formula & space group & case & functional & result \\
\hline
InPdSr & Pnma & - & DFT (r2SCAN) & root-mean-square displacement of Sr along one axis at 298 K 0.108 angstrom; root-mean-square displacement of Pd along one axis at 298 K 0.112 angstrom; root-mean-square displacement of In along one axis at 298 K 0.104 angstrom \\
VTaAlO6 & P4_2nm & - & r2SCAN+U & in-plane (ab) hole effective mass 6.6 m₀; hole mass parallel to the c-axis 5.1 m₀ \\
Zn5CuFe4 & P4/mmm & - & DFT (r2SCAN) & net spin moment 0.00 μB per atom \\
AlNi2AgO4 & I-42m & - & HSE03 & max. atomic spin moment m_s 1.701 μ_B \\
Sn3ScC3N & Pm & - & hybrid DFT (HSE06) & lowest zone-center optical phonon frequency (negative if imaginary) 99.24 cm^-1 \\
AuBa2Sb3 & Fmmm & - & r2SCAN+rVV10 & real permittivity ε′ at 633 nm 5.3; Im(ε) at 633 nm 17 \\
Zn2Ni5As & I4/mmm & - & DFT (PBEsol) & lowest zone-center optical phonon frequency (negative if imaginary) 126.5 cm^-1 \\
LaCaCsBr6 & P312 & - & PET-MAD-S 1.6 (machine-learned potential) & cell volume per atom 43.5 Å³ per atom \\
CaCu2SiS4 & I-42m & - & SevenNet-0 (machine-learned potential) & lowest zone-center optical phonon frequency (negative if imaginary) 65.39 cm^-1 \\
AlGa2InAs4 & Amm2 & uniaxial strain ∥ [100]: -2% & hybrid DFT (HSE06) & lowest zone-center optical phonon frequency (negative if imaginary) 50.35 cm^-1 \\
ZnGaAlGeN4 & Pc & - & hybrid DFT (HSE06) & computed min. direct gap 3.72 eV; ρ_calc 5.44 g/cm3; energy above the convex hull of competing phases 4 meV/atom \\
MgSnGe2O6 & C2/c & - & DFT (r2SCAN) & shortest Ge–O bond length 1.72 angstrom; shortest Mg–O bond length 1.97 angstrom; shortest Sn–O bond length 2.09 angstrom \\